* NiScF6 [R-3, No. 148]: r2SCAN+U 3d-projected electron count per Ni site in the occupied bands 7.6, occupied Ni 3d band center relative to the valence band maximum -4.12 eV, 3d-projected electron count per Sc site in the occupied bands 1.0, occupied Sc 3d band center relative to the valence band maximum -2.19 eV, 2p-projected electron count per F site in the occupied bands 5.6, occupied F 2p band center relative to the valence band maximum -1.56 eV
* SrMgVF6 [P-31c, No. 163]: r2SCAN+U 3d-projected electron count per V site in the occupied bands 3.4, occupied V 3d band center relative to the valence band maximum -0.74 eV, 2p-projected electron count per F site in the occupied bands 5.8, occupied F 2p band center relative to the valence band maximum -6.21 eV
* CeMnPuO6 [P42nm]: r2SCAN+U 6d-projected electron count per Pu site in the occupied bands 1.4, occupied Pu 6d band center relative to the valence band maximum -3.94 eV, 5f-projected electron count per Pu site in the occupied bands 4.7, occupied Pu 5f band center relative to the valence band maximum -2.26 eV, 2p-projected electron count per O site in the occupied bands 4.7, occupied O 2p band center relative to the valence band maximum -3.13 eV
* MgAu4Ga [Cmmm]: r2SCAN 5d-projected electron count per Au site in the occupied bands 9.7, gold 5d band centre (filled states only, Fermi level at zero) -4.74 eV, 4s-projected electron count per Ga site in the occupied bands 1.4, gallium 4s band centre (filled states only, Fermi level at zero) -6.67 eV, 4p-projected electron count per Ga site in the occupied bands 2.6, gallium 4p band centre (filled states only, Fermi level at zero) -4.16 eV